Computed values

K2BaO2 (space group P-3m1) by r2SCAN+rVV10 -> volume of the conventional unit cell (5 atoms) 103.7 Å³, volume per atom 20.74 Å³